{"compound": "Sc₂BiSbTe₆", "space_group": "Pm", "method": "rVV10", "volume of the unit cell [Å³]": 327.1, "number of formula units Z": 1}
{"compound": "Pt2CuAl3", "space_group": "P-3m1", "method": "LDA", "unit cell volume [Å³]": 81.48, "number of formula units Z": 1}